Calculated properties

Compound & Symmetry & Case & Functional & Remark & Result \\
\hline
emplectite CuBiS2 & - & - & GGA-PBEsol & without LO-TO splitting & highest optical phonon frequency at Γ 324 cm-1 \\
GdFe3(BO3)4 & R32 & - & revPBE+D3, Reuss's bound, as under hydrostatic pressure & D3 may have made this false & incompressibility 148 GPa \\
LaNiRhGaP & P4/nmm & - & r²SCAN & - & width of the photon-energy range with hyperbolic dispersion 0.00 eV; average interband contribution to Im(ε) in the 800–2500 nm range 25 \\
NaEr4Ge4 & Pnma & - & r²SCAN & - & volumetric mass density 8.08 g/cc; energy relative to the most stable decomposition products 3 meV/atom; electronic density of states at the Fermi level N(E_F) 0.38 per eV per atom \\
TiAs2 & C2/m & - & r²SCAN & - & bare Drude plasma energy 2.91 eV; lowest principal unscreened plasma frequency 2.25 eV; lowest plasmon energy 19.29 eV; total solar absorptance of an opaque surface 45 %; VLT (10 nm film) 21 %; width of the photon-energy range with hyperbolic dispersion 0.00 eV \\
ordered AgAl0.5Ga0.5S2 & P3m1 & 2/2 superlattice & HSE & - & calculated bandgap energy 1.88 eV \\
Mg6ZrO8 & Fm-3m & P dopant on an O site (5-fold site), substituted fraction x = 1/32 & HSE & - & a-axis length 8.645 Å; average bond length at the dopant site (5 nearest neighbors) 2.472 Å; change in average atomic volume 2.515 % \\
HgBeTe2 & Pmc21 & - & r2SCAN+rVV10 & - & spontaneous polarisation 53.0 μC/cm²; upper-bound estimate of the polarization reversal barrier E_b 239 meV/atom; upper bound on the polar well depth 239 meV/atom; intrinsic coercive field E_c (upper bound) 35.8 MV/cm; E_nonpolar − E_polar 239 meV/atom \\